Simulation summary

Crystal  Space group  Case  Method  Remark  E_f [eV/atom]  experiment
LaRhAgSn2  P4/nmm, tetragonal  -  r²SCAN  -  -0.68  -
LiCeCuS3  P2_1/m, monoclinic  -  r²SCAN  -  -1.47  -
ScPuO5  C2/c, monoclinic  -  r2SCAN+U  -  -2.77  -
MgCrO4 (magnesium chromate)  Cmcm, orthorhombic  -  r²SCAN  -  -2.29  MgCrO4 (phase not stated): formation enthalpy -321.1 kcal/mol (298 K)
VCr3  Cmcm  -  r²SCAN  -  0.13  -
HfNbZn6  P4/mmm, tetragonal  -  TPSS  -  -0.19  -
Mg7Ge2Bi2  P-4m2, tetragonal  -  HSE  -  -0.30  -
AuRhSe2  P6_3/mmc, hexagonal  -  N12  -  -0.24  -
Sr3ErRhO6  R-3c  -  r²SCAN  -  -2.85  -
CuAuSn  I4/mmm, tetragonal  -  GGA-PBEsol  -  -0.12  -
Na2VO2(PO4)  P21/c  -  r²SCAN  -  -2.46  -
K2CdHfS4  P2/m, monoclinic  -  r²SCAN  -  -1.47  -
TaAu2  I4/mmm, tetragonal  -  r²SCAN  -  -0.08  -
Sr3Cd2SnGe  C2/m  -  GGA-PBEsol  doubtful: it relaxed to a cell whose proportions differ from the given one's by over 8%  -0.49  -
V8Sn  R-3  -  GGA-PBEsol  -  -0.03  -
SrAg3  Pmmn, orthorhombic  -  r²SCAN  -  -0.18  -
InSeBr (indium selenide bromide)  P6_3mc, hexagonal  -  r2SCAN+D3(BJ)  -  -0.93  -
Rh4PtGa  Cmmm  -  r²SCAN  -  -0.23  -
Ta3W5  P4/mmm, tetragonal  -  GGA-PBEsol  -  -0.12  -
Ge2Zn3O5  Cm  -  r²SCAN  -  -1.33  -
Ti3CrAl2C2  P3m1, trigonal  -  BEEF-vdW  -  -0.58  -
NaSn2Sb2  R-3m, rhombohedral  -  r2SCAN+rVV10  -  -0.20  -
Sb2Te2S  R-3m, rhombohedral  -  r2SCAN+rVV10  -  -0.19  -
GaAl2Sb3  P3m1, trigonal  P3m1-type order, 17% pairs of dissimilar atoms  DFT-LDA  doubtful: it includes the strain energy of another functional's geometry  -0.13  -